Calculations on Ge4WSnO8 (P2/m) with PET-MAD-S 1.6 (machine-learned potential) yield a conventional cell volume of 201.3 Å³, a number of formula units Z of 1 and a volume per atom of 14.38 Å³.

With r²SCAN, we obtain for Ti2Cr (I4/mmm) a unit-cell volume (Z = 2) of 90.71 Å³.

Calculations on HfNb3O8 (P-42m) with SevenNet-l3i5 (machine-learned potential) yield a conventional cell volume (Z = 1) of 133.5 Å³.

With PET-OMAD-S+D3(BJ) (machine-learned potential), we obtain for ordered GaSe0.875S0.125 (Pm) a unit cell volume of 360.3 Å³ and a number of atoms in the cell of 16.

With r²SCAN, we obtain for NbRu5 (P-62m) a unit-cell volume of 85.16 Å³, a number of formula units Z of 1 and a volume per atom of 14.19 Å³.

With r²SCAN+rVV10, we obtain for ordered Ga0.5Al0.5GeSi2Te (R3m) a volume of the unit cell (hexagonal axes, 30 atoms) of 736.2 Å³ and a volume per atom of 24.54 Å³.

Calculations on ordered In0.8Al0.2P (Cm) with PET-OMAD-S (machine-learned potential) yield a volume of the unit cell of 485.8 Å³, a number of atoms in the cell of 20 and a volume per atom of 24.29 Å³.

With PET-MAD-S 1.6 (machine-learned potential), we obtain for TaVN2 (P-6) a unit cell volume (12 atoms) of 126.1 Å³.